[r2SCAN+rVV10] Tl3Pu2TiTe6 (C2/m): site moments (Pu) = 4.99 μB, site moments (Ti) = 0.92 μB
[r2SCAN+U] CdPuF6 (R-3m): site moments (Pu) = 3.51 μB
[r2SCAN+U] K3Cu2MnCl9 (P-3m1): site moments (Cu) = -0.51 μB, site moments (Mn) = 4.26 μB
[DFT (r2SCAN)] FeNi3Rh2 (C2/m): site moments (Fe) = 3.22 μB, site moments (Rh) = 0.68 μB
[r2SCAN+U+rVV10] RbMgFe2Cl8 (C2/m): site moments (Fe) = 3.71 μB
[DFT (r2SCAN)] BaBePuN3 (P21/m): site moments (Pu) = 3.04 μB
[DFT (r2SCAN)] Sc4CoRhCu2 (R-3m): site moments (Co) = 1.36 μB, site moments (Rh) = 0.05 μB
[r2SCAN+U+rVV10] ScCrO2Br2 (Pmm2): site moments (Cr) = 2.51 μB
[DFT (r2SCAN)] Ag3HfBr2F6 (C2/m): site moments (Br) = 0.12 μB
[DFT (r2SCAN)] ScZrCoCu (F-43m): site moments (Sc) = -0.22 μB, site moments (Zr) = -0.24 μB, site moments (Co) = 1.42 μB, site moments (Cu) = -0.06 μB
[r2SCAN+rVV10] TlCuRuCl6 (P21): site moments (Cu) = 0.47 μB, site moments (Ru) = 0.83 μB
[r2SCAN+rVV10] Pu2Br4F (R-3m): site moments (Pu) = 4.66 μB
[r2SCAN+rVV10] K3Y2PuS6 (C2/m): site moments (Pu) = 4.72 μB
[DFT (r2SCAN)] Ni2Pd (Immm): site moments (Ni) = 0.91 μB, site moments (Pd) = 0.29 μB
[r2SCAN+U+rVV10] VF4 (Pbam): site moments (V) = 0.77 μB
[r2SCAN+U] RbKNp2Cl8 (P-1): site moments (Np) = 3.68 μB
[r2SCAN+U] NaUF5 (P21/c): site moments (U) = 1.63 μB
[DFT (r2SCAN)] CrAsSe (Pca21): site moments (Cr) = 2.94 μB, site moments (As) = -0.13 μB, site moments (Se) = -0.07 μB
[DFT (r2SCAN)] Zr3Fe2Co (P4/mmm): site moments (Fe) = 1.69 μB, site moments (Co) = 1.39 μB
[DFT (r2SCAN)] LaNi2Pt (R-3m): site moments (Ni) = 0.27 μB
[DFT (r2SCAN)] Sc2CoCu2 (I4/mmm): site moments (Sc) = -0.20 μB, site moments (Co) = 1.25 μB
[DFT (r2SCAN)] FeRuRhSi (F-43m): site moments (Fe) = 3.31 μB, site moments (Ru) = 0.74 μB, site moments (Rh) = 0.55 μB
[DFT (r2SCAN)] Li8NpO6 (R-3): site moments (Np) = 2.60 μB
[DFT (r2SCAN)] inverse Heusler Fe2CoSi (F-43m): site moments (Co) = 1.20 μB, site moments (Si) = -0.06 μB